Compound & Symmetry & Method & Formation energy relative to the convex hull [meV atom⁻¹] & Mass density [g/cm3] \\
\hline
BeNiGe2O6 & C2/c & r2SCAN+U & 66 & 4.74 \\